Computed values

[HSE06 + spin-orbit coupling] interface of AlAs with AlSb0.25P0.75 (substrate: GaAs(110)): conduction band offset ΔEc (positive if lower in the first layer) = -0.212 eV, valence band offset ΔEv (positive if lower in the second layer) = -0.217 eV, computed band gap Eg of the first layer = 1.969 eV, computed band gap Eg of the second layer = 1.540 eV
[DFT-HSE06] AgCd2GaS2Se2 [Cm]: computed smallest direct gap = 0.990 eV
[DFT-HSE06] a-Si0.4N0.4O0.2, Ag_i, arithmetic mean over sites (remark: this method failed its lab check in oxides; a learned potential made the glass; often metastable; the carrier often lies away from the defect): ε(+2/+1) − Ev = -0.09 eV, Ec − ε(+2/+1) = 4.78 eV
[r2SCAN+rVV10] Ca2CoO3 [Immm]: ΔEf = -2.5 eV atom⁻¹
[RPBE] B2 PdAl [Pm-3m], (1 1 0) slab: Ead of O using RPBE = -0.365 eV
[r2SCAN+rVV10] YInBr6 [C2]: computed band-gap energy = 3.1 eV
[DFT-r2SCAN] scheelite-type BaWO4 [I41/a], at 600 K: 3rd-order/2nd-order force ratio in percent for thermal displacements with classical statistics = 21, % of heat-carrying phonon scattering from 4ph processes = 18, 100 × κC/(κP + κC) = 23
[DFT-HSE06] La3FeSiS7 [P63], (10-11) surface, ending in half a plane of S over LaS, from the bulk band edges: surface ionization energy = 4.5 eV
[DFT-r2SCAN] La2Y2BiSb [Imma]: ΔEf = -0.9 eV atom⁻¹
[r2SCAN+rVV10] Ca2AlO3Cl [P4/nmm]: ΔEf = -3.3 eV atom⁻¹
[DFT-r2SCAN] La2PtZn [Amm2]: ωp = 3.14 eV, root-mean-square Fermi velocity = 3.69 ×10⁵ m/s, λ × ρ0 = 19.6 ×10⁻¹⁶ Ω m², ωp,min = 3.06 eV, max. plasma freq. = 3.25 eV, ρ × λ (best axis) = 18.8 ×10⁻¹⁶ Ω m²
[r2SCAN+rVV10] Tl3Pm2ErTe6 [C2/m]: electron effective mass along a = 0.41 m₀, electron mass parallel to the b-axis = 0.46 m₀, me* (⊥ ab) = 4.1 m₀
[HSE06 + spin-orbit coupling] KMgBO3 [P213], holes (remark: The holes are so heavy that they may hop rather than move in bands, which the calculation assumes): Seebeck coefficient S at T = 300 K and doping concentration 1e+18 cm⁻³ = 793 μV K⁻¹, Seebeck coefficient S at T = 300 K and doping concentration 1e+19 cm⁻³ = 595 μV K⁻¹, Seebeck coefficient S at T = 300 K and doping concentration 1e+20 cm⁻³ = 396 μV K⁻¹, Seebeck coefficient S at T = 300 K and doping concentration 1e+21 cm⁻³ = 192 μV K⁻¹
[DFT-r2SCAN] monoclinic Gd2O3 [C2/m], (20-1) surface, ending in O over O and 2 Gd, from the bulk band edges: surface electron affinity χ = 2.2 eV [lab value: Gd2O3 (Ia-3): surface electron affinity 2.5 eV]
[r2SCAN+D3] C14 ScMn2 [P63/mmc]: ΔEf = -0.1 eV atom⁻¹
[DFT-PBEsol] GdHg [Pm-3m], (1 1 0) slab, slab thickness = 7.8 Å: E_surf = 0.9 J/m^2
[DFT-r2SCAN] Ba3Ir2H12 [P-3m1]: m* of holes parallel to the (001) plane = 26 m₀, hole effective mass along the c axis = 12 m₀
[DFT-r2SCAN] V4GaSiN2 [P-6m2]: N(EF) = 0.70 per eV per atom
[DFT-r2SCAN] SrPd5Ge2 [Immm] (remark: metallic, and in good metals electrons carry most of the heat): electronic thermal conductivity LσT at 300 K (Wiedemann–Franz) = 32 W m-1 K-1, Pugh ratio (K/G) = 2.62, speed of longitudinal sound waves = 4.37 km/s, shear wave velocity = 2.20 km/s, mean sound speed = 2.47 km/s, TD = 281 K, lower limit of lattice thermal conductivity = 0.71 W m-1 K-1
[DFT-r2SCAN] Au2AgGa [P21/c]: product of resistivity and electron mean free path along the least favourable axis = 15.5 ×10⁻¹⁶ Ω m²
[r2SCAN+rVV10] In4Sb3As [P-43m]: bulk modulus K = 49 GPa
[DFT-r2SCAN] tetragonal BaO2 [I4/mmm]: electronic dielectric permittivity εel (r2SCAN meta-GGA) = 3.36
[DFT-HSE06] Ta7Se12 [C2/m]: magnitude of the largest Ta magnetic moment within atomic spheres = 0.69 Bohr magnetons
[DFT-r2SCAN] TiTaCo [Fddd]: magnetic moment per atom = 0.1 μB/atom
[DFT (LDA)] Al2PAs [R-3m], Sb_As, dopant: Sb, 12.5%: density of states N(E) averaged over approximately EF ± 0.4 eV = 0.333 states/eV per atom
[DFT-r2SCAN] Ba2Au4Sn3Bi [P-4m2]: ΔEf = -0.6 eV atom⁻¹
[DFT-HSE06] a-La0.1818Si0.1818O0.6364, O_i, arithmetic mean over sites (remark: this method failed its lab check; a learned potential made the glass): effective correlation energy U for charge state 0 = 1.45 eV, effective correlation energy U for charge state -1 = -0.96 eV
[DFT-r2SCAN] Co2RuZnC [P4/mmm]: magnetic moment per atom = 0.0 μB/atom
[DFT-r2SCAN] BaCuTe2O7 [Ama2], (010) surface, ending in Ba over 2 O: μ_loc (topmost Cu atoms) = 0.67 Bohr magnetons
[DFT-r2SCAN] CuAu [C2/m]: ε2^inter(0.5 eV) = 85, ε2^inter(0.75 eV) = 42, ε2^inter(1 eV) = 14, ε2^inter(1.25 eV) = 6.3, ε2^inter(1.5 eV) = 3.6, ε2^inter(2 eV) = 8.5
[r2SCAN+rVV10] γ-MgH2 [Pbcn]: magnetic moment per atom = 0.0 μB/atom
[DFT-r2SCAN] TiCoNiIr [Pmmm]: 44 component of the elastic stiffness tensor in Voigt notation = 148 GPa, 55 component of the elastic stiffness tensor in Voigt notation = 173 GPa, 66 component of the elastic stiffness tensor in Voigt notation = 147 GPa